Ca₂Pt₄GaAl₃ (space group #115) by DFT (r2SCAN) → energy above hull 13 meV/atom, cohesive energy 5.11 eV/atom, states at Fermi level 0.52 per eV per atom, unenhanced Sommerfeld coefficient 12.2 mJ/(mol K²), density 8.98 g/cm³, formation energy with spin-orbit coupling -1.037 eV/atom
beta-ditantalum hydride (Ta2H) (space group #21) by DFT (r2SCAN) → energy above hull 0.0 meV/atom, cohesive energy 6.27 eV/atom, states at Fermi level 0.48 per eV per atom, unenhanced Sommerfeld coefficient 3.39 mJ/(mol K²), density 15.58 g/cm³, formation energy with spin-orbit coupling -0.194 eV/atom; vs experiment: Ta2H (phase not stated): formation enthalpy = -32.6 kJ/mol, or -0.113 eV/atom (single crystal, 298 K)
Au2In2Ga (space group P21/m) by DFT (r2SCAN) → energy above hull 79 meV/atom, cohesive energy 3.10 eV/atom, states at Fermi level 0.36 per eV per atom, unenhanced Sommerfeld coefficient 4.25 mJ/(mol K²), density 10.07 g/cm³, formation energy with spin-orbit coupling -0.219 eV/atom
TaNi₉Si₂ (space group #123) by DFT (r2SCAN) → energy above hull 14 meV/atom, cohesive energy 5.32 eV/atom, states at Fermi level 0.30 per eV per atom, unenhanced Sommerfeld coefficient 8.6 mJ/(mol K²), density 9.67 g/cm³, formation energy with spin-orbit coupling -0.393 eV/atom
Hf₃Co₂RhAl₃ (space group #189) by DFT (r2SCAN) → energy above hull 20 meV/atom, cohesive energy 5.61 eV/atom, states at Fermi level 0.53 per eV per atom, unenhanced Sommerfeld coefficient 11.25 mJ/(mol K²), density 9.72 g/cm³, formation energy with spin-orbit coupling -0.641 eV/atom
YPdAl₁₁ (space group #12) by DFT (r2SCAN) → energy above hull 80 meV/atom, cohesive energy 3.91 eV/atom, states at Fermi level 0.43 per eV per atom, unenhanced Sommerfeld coefficient 13.1 mJ/(mol K²), density 3.71 g/cm³
ZrFeB₄ (space group #65) by DFT (r2SCAN) → energy above hull 0.0 meV/atom, cohesive energy 6.49 eV/atom, states at Fermi level 0.20 per eV per atom, unenhanced Sommerfeld coefficient 2.82 mJ/(mol K²), density 5.98 g/cm³
ScV₅Ru₆ (space group #65) by DFT (r2SCAN) → energy above hull 29 meV/atom, cohesive energy 5.79 eV/atom, states at Fermi level 0.63 per eV per atom, unenhanced Sommerfeld coefficient 17.8 mJ/(mol K²), density 9.02 g/cm³
LaAu₂Sb (space group #59) by DFT (r2SCAN) → energy above hull 128 meV/atom, cohesive energy 4.09 eV/atom, states at Fermi level 0.36 per eV per atom, unenhanced Sommerfeld coefficient 3.36 mJ/(mol K²), density 11.24 g/cm³, formation energy with spin-orbit coupling -0.758 eV/atom
Mg₄GaSn₃ (space group #123) by DFT (r2SCAN) → energy above hull 115 meV/atom, cohesive energy 2.52 eV/atom, states at Fermi level 0.36 per eV per atom, unenhanced Sommerfeld coefficient 6.80 mJ/(mol K²), density 4.87 g/cm³, formation energy with spin-orbit coupling -0.084 eV/atom
LaCoSb2 (space group I4/mmm) by DFT (r2SCAN) → energy above hull 95 meV/atom, states at Fermi level 0.37 per eV per atom, unenhanced Sommerfeld coefficient 3.44 mJ/(mol K²), density 7.40 g/cm³, formation energy with spin-orbit coupling -0.720 eV/atom
SrCu₂Zn₂ (space group #15) by DFT (r2SCAN) → energy above hull 54 meV/atom, cohesive energy 2.64 eV/atom, states at Fermi level 0.42 per eV per atom, unenhanced Sommerfeld coefficient 4.95 mJ/(mol K²), density 5.88 g/cm³
Y₂PtAgAl₄ (space group #38) by DFT (r2SCAN) → energy above hull 28 meV/atom, cohesive energy 4.65 eV/atom, states at Fermi level 0.26 per eV per atom, unenhanced Sommerfeld coefficient 4.88 mJ/(mol K²), density 6.38 g/cm³, formation energy with spin-orbit coupling -0.749 eV/atom
TaNb₄In (space group #12) by DFT (r2SCAN) → energy above hull 73 meV/atom, cohesive energy 6.01 eV/atom, states at Fermi level 0.93 per eV per atom, unenhanced Sommerfeld coefficient 13.20 mJ/(mol K²), density 9.90 g/cm³, formation energy with spin-orbit coupling 0.003 eV/atom
Mg₅Zn₄ (space group #12) by DFT (r2SCAN) → energy above hull 76 meV/atom, cohesive energy 1.64 eV/atom, states at Fermi level 0.33 per eV per atom, unenhanced Sommerfeld coefficient 6.93 mJ/(mol K²), density 3.70 g/cm³
YSc₂Zn₃ (space group #123) by DFT (r2SCAN) → energy above hull 10 meV/atom, cohesive energy 3.16 eV/atom, states at Fermi level 0.84 per eV per atom, unenhanced Sommerfeld coefficient 11.88 mJ/(mol K²), density 5.24 g/cm³
Y6InSi2Te3 (space group C2/m) by r2SCAN+rVV10 → energy above hull 85 meV/atom, cohesive energy 5.02 eV/atom, states at Fermi level 0.33 per eV per atom, unenhanced Sommerfeld coefficient 9.2 mJ/(mol K²), density 5.38 g/cm³, formation energy with spin-orbit coupling -1.195 eV/atom
La₂SnTe (space group #15) by r2SCAN+rVV10 → energy above hull 11 meV/atom, cohesive energy 5.04 eV/atom, states at Fermi level 0.17 per eV per atom, unenhanced Sommerfeld coefficient 1.64 mJ/(mol K²), density 6.24 g/cm³, formation energy with spin-orbit coupling -1.431 eV/atom
SnGeTeSe (space group #160) by r2SCAN+rVV10 → energy above hull 91 meV/atom, cohesive energy 3.37 eV/atom, states at Fermi level 0.06 per eV per atom, unenhanced Sommerfeld coefficient 0.60 mJ/(mol K²), density 5.49 g/cm³, formation energy with spin-orbit coupling -0.176 eV/atom
MgHfCu2 (space group P4/mmm) by DFT (r2SCAN) → energy above hull 65 meV/atom, cohesive energy 4.05 eV/atom, states at Fermi level 0.46 per eV per atom, unenhanced Sommerfeld coefficient 4.32 mJ/(mol K²), density 8.44 g/cm³, formation energy with spin-orbit coupling -0.090 eV/atom
BaMg₃Rh (space group #221) by DFT (r2SCAN) → energy above hull 10 meV/atom, cohesive energy 2.80 eV/atom, states at Fermi level 0.59 per eV per atom, unenhanced Sommerfeld coefficient 6.90 mJ/(mol K²), density 3.85 g/cm³
VCoAs (space group #11) by DFT (r2SCAN) → energy above hull 19 meV/atom, cohesive energy 4.51 eV/atom, states at Fermi level 0.15 per eV per atom, unenhanced Sommerfeld coefficient 1.02 mJ/(mol K²), density 7.94 g/cm³
Sc₆Au₅Ga (space group #65) by DFT (r2SCAN) → energy above hull 4 meV/atom, cohesive energy 4.50 eV/atom, states at Fermi level 0.56 per eV per atom, unenhanced Sommerfeld coefficient 15.8 mJ/(mol K²), density 9.48 g/cm³, formation energy with spin-orbit coupling -0.855 eV/atom
Co₂Ir₃ (space group #166) by DFT (r2SCAN) → energy above hull 39 meV/atom, cohesive energy 6.13 eV/atom, states at Fermi level 0.99 per eV per atom, unenhanced Sommerfeld coefficient 11.70 mJ/(mol K²), density 17.63 g/cm³, formation energy with spin-orbit coupling 0.032 eV/atom
YMn₂SiN (space group #63) by DFT (r2SCAN) → energy above hull 88 meV/atom, cohesive energy 4.91 eV/atom, states at Fermi level 0.32 per eV per atom, unenhanced Sommerfeld coefficient 3.70 mJ/(mol K²), density 5.63 g/cm³
TlHfH2Cl8 (space group C2/m) by r2SCAN+rVV10 → energy above hull 64 meV/atom, cohesive energy 3.34 eV/atom, states at Fermi level 0.13 per eV per atom, unenhanced Sommerfeld coefficient 3.7 mJ/(mol K²), density 3.74 g/cm³, formation energy with spin-orbit coupling -1.313 eV/atom
Ba₈In₂Al (space group #71) by DFT (r2SCAN) → energy above hull 65 meV/atom, cohesive energy 2.48 eV/atom, states at Fermi level 0.46 per eV per atom, unenhanced Sommerfeld coefficient 12.1 mJ/(mol K²), density 4.64 g/cm³
Ca₆Ag₅Al (space group #71) by DFT (r2SCAN) → energy above hull 43 meV/atom, cohesive energy 2.80 eV/atom, states at Fermi level 0.64 per eV per atom, unenhanced Sommerfeld coefficient 18.1 mJ/(mol K²), density 4.44 g/cm³
Ag2HgSnTe2Se2 (space group Fmm2) by r2SCAN+rVV10 → energy above hull 47 meV/atom, cohesive energy 2.81 eV/atom, states at Fermi level 0.015 per eV per atom, unenhanced Sommerfeld coefficient 0.32 mJ/(mol K²), density 6.47 g/cm³, formation energy with spin-orbit coupling -0.190 eV/atom
Y₄CoSb (space group #11) by DFT (r2SCAN) → energy above hull 78 meV/atom, cohesive energy 4.42 eV/atom, states at Fermi level 0.43 per eV per atom, unenhanced Sommerfeld coefficient 6.06 mJ/(mol K²), density 5.53 g/cm³, formation energy with spin-orbit coupling -0.462 eV/atom
HfVCo₄ (space group #216) by DFT (r2SCAN) → energy above hull 79 meV/atom, cohesive energy 5.12 eV/atom, states at Fermi level 0.85 per eV per atom, unenhanced Sommerfeld coefficient 12.00 mJ/(mol K²), density 10.01 g/cm³, formation energy with spin-orbit coupling -0.137 eV/atom
Sr₂Rh₃PdSb₄ (space group #115) by DFT (r2SCAN) → energy above hull 10 meV/atom, cohesive energy 4.21 eV/atom, states at Fermi level 0.51 per eV per atom, unenhanced Sommerfeld coefficient 12.0 mJ/(mol K²), density 7.98 g/cm³, formation energy with spin-orbit coupling -0.789 eV/atom